CdHgMg2S4 [I-42m, #121] was studied in r²SCAN, where its EFG Vzz (S) equals 4.82 ×10²¹ V/m², its S quadrupolar asymmetry parameter ηQ equals 0.83, its abs(CQ) for S equals 8.09 MHz and its highest S NQR frequency equals 4.48 MHz.
Within r2SCAN+U, CrNb2O6 [C2/c, #15] is found to have a maximum sphere-projected spin moment of 2.94 Bohr magnetons.
Neutral antisite C on the Bi sublattice (CBi) in BiCLa2Mg [P4/mmm, #123] (supercell size: 40 atoms) was studied in r²SCAN, where its average outward movement of the atoms coordinating the defect site equals -0.151 Å and its displacement d_max of the most displaced host atom equals 0.342 Å.
A Zn dopant on a Ni site (ZnNi) in Al5NiTi [P4/mmm, #123] (substituted fraction x = 1/4) was studied in HSE06, where its DOS within ~0.4 eV of EF equals 0.387 states/eV per atom.